DFT results

At the AM05 level, Cu<sub>3</sub>AsS<sub>4</sub> (P-43m) (+3% strain along [001], no Poisson relaxation) shows a density of states N(E) averaged over approximately E<sub>F</sub> ± 0.2 eV of 0.337 states/eV per atom.